Formula; Symmetry; Method; Result
CaGeSe2; R-3m, #166; r²SCAN+rVV10; "conventional cell volume (hexagonal axes) 291.0 Å³; number of atoms in the cell 12"
InLa3O6; Cmc2_1, #36; r²SCAN; "conventional cell volume 658.0 Å³; number of atoms in the cell 40"